When U3MnSb5 (#193) is calculated with r2SCAN, the energy above the ground-state hull is 0.0 meV per atom, the cohesive energy Ec is 4.19 eV per atom, the density of states at the Fermi energy is 0.53 per eV per atom, the bare Sommerfeld coefficient is 11.16 mJ/(mol K²), the density is 9.90 g/cc and the energy of formation including the spin-orbit interaction is -0.587 eV per atom. When Hf2Pd (I4/mcm) is calculated with PBEsol+DMFT, the γel is 5.091 mJ/(mol K²). When Ba2La2Mn4O11 (#65) is calculated with r²SCAN+U, the isochoric heat capacity CV at T = 50 K is 66 J/(mol K), the isochoric heat capacity CV at T = 100 K is 179 J/(mol K), the isochoric heat capacity CV at T = 200 K is 325 J/(mol K), the isochoric heat capacity CV at T = 298 K is 390 J/(mol K), the isochoric heat capacity CV at T = 600 K is 450 J/(mol K) and the isochoric heat capacity CV at T = 1000 K is 466 J/(mol K). When TiMo2CrC4 (#25) is calculated with PBEsol+DMFT, the γel is 18.616 mJ/(mol K²). When La12Ni5Ga (#71) is calculated with r2SCAN, the energy above the ground-state hull is 8 meV per atom, the cohesive energy Ec is 4.32 eV per atom, the density of states at the Fermi energy is 0.87 per eV per atom, the bare Sommerfeld coefficient is 36.9 mJ/(mol K²) and the density is 6.60 g/cc. When CrZn (P4/mmm) is calculated with PBEsol+DMFT (remark: not the ground state), the γel is 5.390 mJ/(mol K²). When Tc2H (#164) is calculated with r2SCAN, the energy above the ground-state hull is 0.0 meV per atom, the cohesive energy Ec is 5.04 eV per atom, the density of states at the Fermi energy is 0.52 per eV per atom, the bare Sommerfeld coefficient is 3.66 mJ/(mol K²) and the density is 10.81 g/cc. We ran r2SCAN on YRhP (#198) and found that its energy above the ground-state hull is 17 meV per atom, its cohesive energy Ec is 5.71 eV per atom, its density of states at the Fermi energy is 0.20 per eV per atom, its bare Sommerfeld coefficient is 1.41 mJ/(mol K²) and its density is 6.50 g/cc.